Formula & Space group & Functional & Result \\
\hline
Sc2ZrGa3 & #65 & r²SCAN & Sc-site Vzz -0.27 ×10²¹ V/m²; Sc-site field-gradient asymmetry parameter 0.60; magnitude of CQ(Sc) 1.43 MHz; highest Sc NQR frequency 0.294 MHz; Zr-site Vzz -2.29 ×10²¹ V/m²; Zr-site field-gradient asymmetry parameter 0.68 \\
Ac2MnNpO8 & #2 & r2SCAN shifted to the HSE06 gap & refractive index n at 40° from [100] (λ = 589 nm) 2.09; refractive index n at 50° from [100] (λ = 589 nm) 2.34; principal index of refraction at λ = 589 nm with vibration direction 24° from c 2.35 \\